{"formula": "ordered YGe0.5Si0.5", "sg": "Pmc21", "xc": "DFT-r2SCAN", "mean Y Bader volume [Å³]": 17.0, "mean Ge Bader volume [Å³]": 27.6, "mean Si Bader volume [Å³]": 27.1}
{"formula": "Pd3Tl2Se2", "sg": "R-3m", "xc": "DFT-r2SCAN", "D(E_F) with spin-orbit interaction [per eV per atom]": 0.47}
{"formula": "orthorhombic CoB(001)/hexagonal perovskite Ba5Nb4O15(0001) interface", "xc": "r2SCAN+rVV10", "shortest film–substrate distance [Å]": 2.02, "interfacial dipole [eV]": 2.84}
{"formula": "Pb4(CO3)Cl6·H2O", "sg": "P21/m", "xc": "r2SCAN+rVV10", "energy separation between the two highest valence bands [eV]": 0.01}
{"formula": "Bi14O16(SeO4)5", "sg": "C2", "case": "Bi interstitial, in equilibrium with the phases into which the crystal would decompose", "xc": "r2SCAN with HSE06 band edges", "E_f(q = +3, E_F = E_VBM) [eV]": -1.55, "E_f(q = +2, E_F = E_VBM) [eV]": 1.13, "E_f(q = +1, E_F = E_VBM) [eV]": 2.88}
{"formula": "SrMg3SnN4(010) surface", "sg": "Cm", "case": "6.9 Å film", "xc": "DFT-HSE06", "surface electron affinity χ [eV]": 3.40}
{"formula": "Pd5AgAu2", "sg": "Pbam", "xc": "DFT-r2SCAN", "absorptive part ε_2 of the interband dielectric function averaged from 800 to 2500 nm": 37}
{"formula": "PbFI/MoSTe van der Waals heterostructure", "xc": "r2SCAN+rVV10 with HSE06 band edges", "remark": "this method failed a lab check: barrier for holes", "barrier height for holes going from the bottom layer to the top layer [eV]": 2.183}
{"formula": "CuIrF6", "sg": "C2/c", "xc": "DFT-r2SCAN", "cohesive energy per atom [eV per atom]": 3.76, "theoretical density [g/cc]": 6.36, "ΔH_f (incl. SOC) [eV per atom]": -1.749, "cohesive energy E_c including the spin-orbit interaction [eV per atom]": 3.69}
{"formula": "UOs2", "sg": "P63/mmc", "xc": "DFT-r2SCAN", "J_s [T]": 0.38, "spin polarisation P(E_F) [%]": 12}
{"formula": "Mg6Pd5Sn", "sg": "Immm", "case": "(001) surface, 13.3 Å film", "xc": "HISS", "remark": "doubtful: it includes the strain energy of another functional's geometry", "surface energy γ [J/m²]": 1.15}
{"formula": "millerite (nickel sulphide)", "xc": "DFT-r2SCAN", "Ni 3d PDOS per atom integrated over occupied states": 8.7, "occupied Ni 3d band center relative to the Fermi level [eV]": -2.56, "S 3p PDOS per atom integrated over occupied states": 4.6, "occupied S 3p band center relative to the Fermi level [eV]": -4.84}
{"formula": "Ni4BP", "sg": "P4/mmm", "xc": "DFT-r2SCAN", "Ni 3d PDOS per atom integrated over occupied states": 8.8, "occupied Ni 3d band center relative to the Fermi level [eV]": -2.71, "B 2p PDOS per atom integrated over occupied states": 2.8, "occupied B 2p band center relative to the Fermi level [eV]": -4.63, "P 3p PDOS per atom integrated over occupied states": 3.8, "occupied P 3p band center relative to the Fermi level [eV]": -5.99}
{"formula": "CaF2 (calcium difluoride)", "sg": "Fm-3m", "case": "complex of O replacing F and a F-site vacancy", "xc": "DFT-r2SCAN", "remark": "the host may rearrange around O_F–v_F(+2); the host may rearrange around O_F(+1)", "association energy (energy released on pairing) for (O_{F}–V_{F})^{••} from O_{F}^{•} + V_{F}^{•} [eV]": -0.39}
{"formula": "Lu4(Te4O10)(SO4)4", "sg": "P-1", "xc": "r2SCAN + SOC", "valence-band spin splitting [meV]": 0.00, "linear-in-k valence-band spin-splitting parameter [eV Å]": 0.00, "magnitude of the conduction-band spin splitting [meV]": 0.00, "spin-splitting strength α in the conduction band [eV Å]": 0.00}
{"formula": "KRbAl2Se4", "sg": "Pm", "case": "on the lattice of KRbAl2S4", "xc": "DFT-HSE06", "calculated smallest valence-to-conduction band gap at the same k-point [eV]": 4.067}
{"formula": "(O2)Sb(Cl2)F6", "sg": "P-1", "xc": "r2SCAN+rVV10 shifted to the HSE06 gap", "long-wavelength refractive index": 1.72, "high-frequency relative permittivity": 2.96, "real refractive index (589 nm)": 1.87, "long-wavelength Δn": 0.458, "birefringence at 589 nm": 0.716, "direct optical absorption onset E_onset at 1 μm⁻¹ [eV]": 2.15}
{"formula": "KNa2PSe4", "sg": "P-421c", "xc": "r2SCAN+rVV10 shifted to the HSE06 gap", "calculated excess of the optical onset over the energy gap [eV]": 0.92, "direct optical absorption onset E_onset at 10 μm⁻¹ [eV]": 4.05, "direct absorption coefficient at 589 nm [per μm]": 0.00, "maximum theoretical PV efficiency for a 0.5-micrometer-thick absorber (direct absorption only) [%]": 3.5}
{"formula": "Ba3ThZr2O9", "sg": "P-3m1", "xc": "DFT-r2SCAN", "abs(C_Q) for Zr [MHz]": 4.09, "max. NQR freq. (Zr) [MHz]": 1.23}
{"formula": "amorphous Ge15As10Te46Se29", "xc": "r2SCAN+rVV10", "remark": "a learned potential made the glass", "harmonic heat capacity at 100 K [J/g·K]": 0.188, "harmonic heat capacity at 150 K [J/g·K]": 0.216, "harmonic heat capacity at 200 K [J/g·K]": 0.229, "harmonic heat capacity at 250 K [J/g·K]": 0.236, "harmonic heat capacity at 300 K [J/g·K]": 0.240, "harmonic heat capacity at 400 K [J/g·K]": 0.244}
{"formula": "Ir2NiSn", "sg": "P4/mmm", "xc": "DFT-PBEsol", "lowest Γ-point phonon frequency excluding acoustic modes (imaginary reported as negative) [cm^-1]": 91.40}
{"formula": "GeP", "sg": "R3m", "case": "sheet, 1 layer", "xc": "rVV10", "energy of cleavage [J/m²]": 0.38}
{"formula": "Sr2CaP4", "sg": "Fdd2", "xc": "r2SCAN and r2SCAN+rVV10", "remark": "signs depend on the cell's orientation", "electrooptic constant r51 [pm/V]": 1.72, "electrooptic constant r13 [pm/V]": 1.21, "electrooptic constant r23 [pm/V]": -0.97, "electrooptic constant r42 [pm/V]": 0.92, "electrooptic constant r33 [pm/V]": 0.60}
{"formula": "wurtzite aluminium nitride", "sg": "P63mc", "case": "complex of Hf replacing Al and a N interstitial", "xc": "DFT-HSE06", "metastable (0/−) level relative to the valence band maximum [eV]": 5.31, "metastable (0/−) level's depth below the conduction band minimum [eV]": 0.28, "metastable (−/2−) level relative to the valence band maximum [eV]": 3.40, "metastable (−/2−) level's depth below the conduction band minimum [eV]": 2.20}
{"formula": "monoclinic La2Si2O7(011) grown on cubic AlAs(110)", "xc": "r2SCAN+rVV10 with HSE06 band edges", "barrier height for holes going from the film to the substrate [eV]": -2.40, "barrier height for electrons going from the substrate to the film [eV]": 2.57}
{"formula": "CaMnOSe", "sg": "Cmc21", "xc": "DFT-r2SCAN", "VB1–VB2 splitting in the spin channel of the VBM [eV]": 0.00}
{"formula": "BaS (barium monosulfide)", "sg": "Pm-3m", "case": "hole transport", "xc": "r2SCAN + SOC", "absolute Seebeck coefficient S(T = 900 K) at doping level N = 1e+18 cm⁻³ [uV/K]": 779, "absolute Seebeck coefficient S(T = 900 K) at doping level N = 1e+19 cm⁻³ [uV/K]": 581, "absolute Seebeck coefficient S(T = 900 K) at doping level N = 1e+20 cm⁻³ [uV/K]": 384, "absolute Seebeck coefficient S(T = 900 K) at doping level N = 1e+21 cm⁻³ [uV/K]": 205}
{"formula": "AgAuGa2Te4", "sg": "I-4", "case": "electrons", "xc": "r2SCAN + SOC", "remark": "The undoped crystal's own electrons and holes change the coefficient by 10 μV/K or more up to 10¹⁸ per cm³ at 600 K and up to 10¹⁸ at 900 K, and the second set's often at heavier doping and lower temperature too. Those values hang on the gap, and on giving electrons and holes the same relaxation time. r2SCAN usually makes a gap too narrow. HSE06 gives these bands a gap of 0.58 eV", "absolute Seebeck coefficient S(T = 900 K) at doping level N = 1e+18 cm⁻³ [uV/K]": -108, "absolute Seebeck coefficient S(T = 900 K) at doping level N = 1e+19 cm⁻³ [uV/K]": -127}
{"formula": "Sn2P5O15", "sg": "Pc", "xc": "DFT-r2SCAN", "ratio of bulk to shear moduli (K/G)": 1.93, "longitudinal sound velocity [km s⁻¹]": 4.54, "transverse acoustic velocity [km s⁻¹]": 2.51, "average sound velocity [km s⁻¹]": 2.80, "Debye temperature [K]": 345, "minimum lattice contribution to the thermal conductivity [W/m·K]": 0.91}
{"formula": "a-La0.56Si0.44O1.451N0.179", "xc": "a learned potential", "mass per unit volume [g/cc]": 4.909, "number density n [atoms/nm³]": 67.095, "mean coordination number (CN) of cations": 5.830}
{"formula": "ordered ScSe0.25S0.75", "sg": "Cmmm", "xc": "DFT-r2SCAN", "mean Sc Bader volume [Å³]": 10.9, "mean Se Bader volume [Å³]": 28.3, "mean S Bader volume [Å³]": 24.9}
{"formula": "CuPt2S4", "sg": "P2/m", "case": "Br replacing S, site 2m at 0.25 0 0.76", "xc": "DD-RSH-CAM", "(+/0) level relative to the valence band maximum [eV]": 0.80, "(+/0) level's depth below the conduction band minimum [eV]": 0.05}